Crystal, Symmetry, Case, Method, Remark, Result
In₅Sc₃, #65, -, r²SCAN, -, crystal density 6.54 g cm⁻³; energy relative to the most stable decomposition products 22 meV atom⁻¹; E_coh per atom 3.48 eV/atom; N(E_F) 0.45 per eV per atom
ZrTaC2, R-3m, -, r²SCAN, -, calculated E_g^SOC 0.00 eV
AlSb, F-43m, -1% uniaxial strain along [110], HSE06, -, lowest ω_opt(Γ) (< 0 if imaginary) 320.7 cm^-1
Zn₂Pt₂LaMg, #164, -, r²SCAN, -, crystal density 9.841 g cm⁻³; mean nearest-neighbor separation 2.709 Å; lattice constant a 4.400 Å; cell length c 6.886 Å; mean bond length between the Pt site and its 10 nearest neighbours 2.880 Å
Mg3Ru3Ge2Si, P-62m, -, r²SCAN, -, L* value 74; colour parameter a* 0.00; color parameter b* 0.00; CIELAB chroma 0.00
melt-quenched amorphous La₄₀O₆₀ (at.%), -, "Li interstitial defect, site average, Fermi energy at the valence-band edge, relative to body-centred cubic lithium", r²SCAN, the same calculation in HSE06 failed its lab check; a learned potential made the glass, formation energy for q = +1 -3.19 eV; formation energy for q = 0 0.24 eV
Sc5Co2Bi, I4/mcm, -, r²SCAN, -, Sc 3d PDOS per atom integrated over occupied states 1.9; band center ε_3d − E_F of occupied Sc states -1.63 eV; Co 3d PDOS per atom integrated over occupied states 7.9; band center ε_3d − E_F of occupied Co states -1.86 eV; Bi 6s PDOS per atom integrated over occupied states 1.7; band center ε_6s − E_F of occupied Bi states -11.54 eV
NiPtSi, P4/nmm, -, r²SCAN, -, volume per atom 12.7 Å³ per atom
Mn₂BaAs₂, #139, evaluated at temperature T = 600 K, r²SCAN, -, lattice thermal conductivity (κ_l) along [100] 2.2 W/m-K; lattice thermal conductivity along the b axis 2.2 W/m-K; lattice thermal conductivity along [001] 1.2 W/m-K
Mg₂LaSi₂, #123, (112) surface, r²SCAN, -, vacuum work function 3.60 eV
Fr3In2Br9, R-3c, -, r2SCAN+rVV10, -, distance between the nearest indium and bromine atoms 2.60 Å; distance between the nearest francium and bromine atoms 3.82 Å
CrMnNi2, I-4m2, -, r²SCAN, -, calculated bandgap energy 0.00 eV